## Np1 O6 Sr2 Zn1 (C2/m)
r2SCAN shifted to the HSE06 gap results
refractive index at 589 nm (along b): 2.12
refractive index at 589 nm (at 16° from a): 2.13
refractive index at 589 nm (at 19° from c): 2.15

## F5 Mn1 Na2 (P2₁/c)
r2SCAN+U shifted to the HSE06 gap results
refractive index at 589 nm (at 5° from a): 1.40
refractive index at 589 nm (along b): 1.47
refractive index at 589 nm (nearly perpendicular to the ab plane): 1.47

## Ge1 Se4 Sr2 (P2₁)
r2SCAN+rVV10 shifted to the HSE06 gap results
refractive index at 589 nm (at 35° from c): 2.52
refractive index at 589 nm (at 53° from a): 2.53
refractive index at 589 nm (along b): 2.53

## Ag3Sc(AsO4)2 (C2/m)
r2SCAN shifted to the HSE06 gap results
refractive index at 589 nm (along b): 1.97
refractive index at 589 nm (at 41° from c): 1.99
refractive index at 589 nm (at 37° from a): 2.01

## Rb2SeBr4 (I4/mmm)
r2SCAN+rVV10 shifted to the HSE06 gap results
refractive index at 589 nm (across c): 2.26
refractive index at 589 nm (along c): 1.64

## Fe2 Nb1 O24 P6 V3 (P1)
r2SCAN+U shifted to the HSE06 gap results
refractive index at 589 nm (at 59° from c): 1.82
refractive index at 589 nm (at 54° from b): 1.84
refractive index at 589 nm (at 27° from a): 1.93

## F6 Mg1 W1 (R-3)
r2SCAN+U shifted to the HSE06 gap results
refractive index at 589 nm (across c): 1.54
refractive index at 589 nm (along c): 1.57

## B1 Mn1 O3 (C2/c)
r2SCAN+U shifted to the HSE06 gap results
refractive index at 589 nm (at 22° from a): 2.06
refractive index at 589 nm (along b): 2.45
refractive index at 589 nm (at 54° from c): 2.55

## Ag1 F12 K6 (R-3)
r2SCAN shifted to the HSE06 gap results
refractive index at 589 nm (across c): 1.53
refractive index at 589 nm (along c): 1.55

## tetragonal LiYbF₄
r2SCAN shifted to the HSE06 gap results
refractive index at 589 nm (across c): 1.44
refractive index at 589 nm (along c): 1.45

## Al3 B1 C3 (P6₃cm)
r2SCAN shifted to the HSE06 gap results
refractive index at 589 nm (across c): 2.35
refractive index at 589 nm (along c): 2.91

## Li3 Nb1 O4 (C2/m)
r2SCAN shifted to the HSE06 gap results
refractive index at 589 nm (at 24° from a): 1.92
refractive index at 589 nm (along b): 2.09
refractive index at 589 nm (at 36° from c): 2.21